Calculated properties

LaSnS [P4/nmm] by r2SCAN+rVV10 → G 40.3 GPa, Young's modulus 102 GPa, ν 0.26, D$_{calc}$ 6.05 g/cm³, bulk modulus (K) 70.1 GPa, universal anisotropy index A^U 0.66
Tl$_{2}$HfI$_{4}$Br$_{2}$ [C2/m] by r2SCAN+rVV10 → Br 4p electron count per atom (filled states) 5.3, DOS-weighted average of E − E$_{VBM}$ over occupied Br 4p states -2.11 eV
K6CuSi2O8 [P-1] by r2SCAN+U → first-neighbor distance r(Si–O) 1.62 angstrom, first-neighbor distance r(Cu–O) 1.95 angstrom, first-neighbor distance r(K–O) 2.63 angstrom
MgRu2Ga2 [P4/mbm] by r2SCAN → Ru quadrupolar coupling magnitude 22.5 MHz, highest Ru NQR frequency 6.19 MHz, Ga-site V$_{zz}$ 2.00 ×10²¹ V/m², EFG asymmetry parameter η at the Ga site 0.09, Ga quadrupolar coupling magnitude 8.29 MHz, highest Ga NQR frequency 4.15 MHz
MnTe (0001) with a Mg (0001) overlayer by r2SCAN+rVV10 (remark: this method failed a lab check: work of separation) → W$_{sep}$ 0.512 J m⁻²
YAl$_{7}$N$_{8}$(0 0 1) slab [Cm], terminated by YAlN$_{2}$ over Al$_{2}$N$_{2}$, from the bulk band edges by r2SCAN → VBM depth below vacuum 3.4 eV
CsK$_{3}$I$_{4}$ [P2/c] by r2SCAN+rVV10 → Cs-site V$_{zz}$ 1.32 ×10²¹ V/m², EFG asymmetry parameter η at the Cs site 0.41, Cs quadrupolar coupling magnitude 0.109 MHz, highest Cs NQR frequency 0.023 MHz
CaAgAlF6 [P-31c], electrons by HSE06 + spin-orbit coupling → largest ratio of power factor to scattering time at 300 K 3.2 ×10¹⁰ W/(m K² s), largest ratio of power factor to scattering time at 600 K 9.2 ×10¹⁰ W/(m K² s)
SrMg$_{7}$O$_{8}$ [P3m1] by MACE-MPA-0+D3(BJ) (machine-learned potential) → cell volume per atom 13 Å³/atom
Ag (111) contact on FeSi$_{2}$ (110), coincidence cell 2 by r2SCAN+rVV10 with HSE06 band edges (remark: this method failed a lab check: a barrier's change between two metals on one substrate) → n-type SBH 1.13 eV, p-type SBH 0.491 eV
ScPtZn [P-62m] by PBEsol → cell volume per atom 17 Å³/atom
Y$_{6}$NS$_{5}$ [C2/m] by r2SCAN → second-order elastic constant C$_{11}$ 183 GPa, second-order elastic constant C$_{12}$ 54.2 GPa, second-order elastic constant C$_{13}$ 69.5 GPa, second-order elastic constant C$_{22}$ 181 GPa, second-order elastic constant C$_{23}$ 69.7 GPa, second-order elastic constant C$_{33}$ 159 GPa